LaYMg2Ag4 (R-3m, No. 166) / r2SCAN / elastic constant (C11): 94.5 GPa / elastic constant (C12): 53.0 GPa / elastic constant (C13): 54.1 GPa / elastic constant (C33): 56.4 GPa / elastic constant (C44): 19.0 GPa / elastic constant (C14): -2.0 GPa
VFe2Pt8 (C2/m) / r2SCAN / elastic constant (C44): 115 GPa / elastic constant (C55): 58.9 GPa / elastic constant (C66): 118 GPa / elastic constant (C15): -9.1 GPa / elastic constant (C25): 5.2 GPa / elastic constant (C35): 16.1 GPa
Sr2RhAg (P21/m, No. 11) / r2SCAN / elastic constant (C11): 57.7 GPa / elastic constant (C12): 32.8 GPa / elastic constant (C13): 22.5 GPa / elastic constant (C22): 60.2 GPa / elastic constant (C23): 28.9 GPa / elastic constant (C33): 59.3 GPa
C9H8Br2O3 (P21) / r2SCAN+rVV10 / elastic constant (C11): 21.9 GPa / elastic constant (C12): 12.5 GPa / elastic constant (C13): 12.0 GPa / elastic constant (C22): 29.2 GPa / elastic constant (C23): 7.2 GPa / elastic constant (C33): 28.9 GPa
PtAu2In6 (Immm, No. 71) / r2SCAN / elastic constant (C44): 30.4 GPa / elastic constant (C55): 23.1 GPa / elastic constant (C66): 31.1 GPa
Cr2V4O13 (P21/c, No. 14) / r2SCAN+U / elastic constant (C11): 92.4 GPa / elastic constant (C12): 38.6 GPa / elastic constant (C13): 15.9 GPa / elastic constant (C22): 119 GPa / elastic constant (C23): 38.8 GPa / elastic constant (C33): 118 GPa
Ga3AlO6 (P-1) / r2SCAN / elastic constant (C24): 20.0 GPa / elastic constant (C25): 0.2 GPa / elastic constant (C26): 0.3 GPa / elastic constant (C34): -11.2 GPa / elastic constant (C35): 0.1 GPa / elastic constant (C36): 0.1 GPa
MgGeS3 (P21/c, No. 14) / r2SCAN+rVV10 / elastic constant (C44): 16.0 GPa / elastic constant (C55): 11.5 GPa / elastic constant (C66): 12.4 GPa / elastic constant (C15): -1.4 GPa / elastic constant (C25): -1.9 GPa / elastic constant (C35): -9.2 GPa
HfZrIr2Sb2 (Pm, No. 6) / r2SCAN / elastic constant (C11): 271 GPa / elastic constant (C12): 108 GPa / elastic constant (C13): 117 GPa / elastic constant (C22): 271 GPa / elastic constant (C23): 117 GPa / elastic constant (C33): 262 GPa
Rh4Sn3Ge (Pm, No. 6) / r2SCAN / elastic constant (C11): 262 GPa / elastic constant (C12): 128 GPa / elastic constant (C13): 111 GPa / elastic constant (C22): 159 GPa / elastic constant (C23): 113 GPa / elastic constant (C33): 151 GPa
La2C2Se (C2/c) / r2SCAN / elastic constant (C46): -20.6 GPa
C11H8FeN4O7 (P-1, No. 2) / r2SCAN+rVV10 / elastic constant (C44): 10.9 GPa / elastic constant (C55): 8.6 GPa / elastic constant (C66): 4.8 GPa / elastic constant (C14): -1.6 GPa / elastic constant (C15): 2.3 GPa / elastic constant (C16): 0.2 GPa